{"compound": "Li2Ca3AgPb3", "space_group": "P-6m2, hexagonal", "method": "DFT (r2SCAN)", "volume of the unit cell [Å³]": 233.1, "number of atoms in the cell": 9}